First-principles data

Q: What does r²SCAN+rVV10 give for Bi$_2$O$_2$Se (bismuth oxyselenide) (space group I4/mmm, no. 139)?
A: The unit cell volume is 183.4 Å³, the number of formula units Z is 2 and the volume per atom is 18.34 Å³.

Task: estimate the r2SCAN meta-GGA result for PbZn2O3 (space group Immm).
Answer: unit cell volume 151.7 Å³ and number of atoms in the cell 12

Task: estimate the r2SCAN meta-GGA result for intermetallic Ti$_3$PtGa$_2$ (space group P4/mmm, no. 123).
Answer: cell volume 93.00 Å³ and number of formula units Z 1

Task: estimate the EAM (force field) result for intermetallic NiW (space group R-3m, no. 166).
Answer: conventional cell volume (hexagonal axes) 86.34 Å³, number of formula units Z 3 and volume per atom 14.39 Å³

Task: estimate the r2SCAN meta-GGA result for TiV2C (space group Cmcm).
Answer: unit cell volume (Z = 4) 183.2 Å³

Q: What does r2SCAN meta-GGA give for calcium tin sulfide (CaSnS$_3$) (space group Pnma, no. 62)?
A: The unit-cell volume is 434.2 Å³ and the number of atoms in the cell is 20.

Task: estimate the HSE06 hybrid DFT result for Li2GeS3 (space group Cc).
Answer: unit cell volume (Z = 4) 488.0 Å³

Q: What does HSE06 hybrid DFT give for nickel zinc germanide (NiZnGe) (space group Pmmm, no. 47)?
A: The volume of the unit cell is 44.99 Å³, the number of formula units Z is 1 and the volume per atom is 15.00 Å³.

Task: estimate the HISS result for NiSi (nickel monosilicide) (space group I4$_1$/amd, no. 141).
Answer: unit cell volume (Z = 4) 86.36 Å³ and volume per atom 10.80 Å³

Task: estimate the r2SCAN meta-GGA result for Sr$_4$Cu$_2$O$_4$BrClI$_2$ (space group Amm2, no. 38).
Answer: unit cell volume 605.0 Å³ and number of formula units Z 2

Task: estimate the HISS result for Pt$_2$AsTe (space group P-6m2, no. 187).
Answer: unit cell volume (4 atoms) 77.82 Å³

Q: What does r2SCAN meta-GGA give for PbO$_2$ (lead(IV) oxide) (space group Pnnm, no. 58)?
A: The cell volume V is 84.84 Å³, the number of formula units Z is 2 and the volume per atom is 14.14 Å³.

Task: estimate the r²SCAN+SOC result for niobium molybdenum arsenide (NbMoAs$_2$) (space group Pc, no. 7).
Answer: unit-cell volume 134.7 Å³ and number of atoms in the cell 8

Task: estimate the DFT (PBEsol) result for matlockite (PbFCl) (space group P4/nmm, no. 129).
Answer: conventional cell volume (Z = 2) 119.1 Å³

Task: estimate the DFT (PBEsol) result for zirconium sulfide (Zr$_3$S) (space group Cmcm, no. 63).
Answer: cell volume 301.3 Å³ and number of atoms in the cell 16

Q: What does vdW-DF-cx give for HfV2NbN4 (space group P-6m2)?
A: The volume of the unit cell (Z = 1) is 77.69 Å³.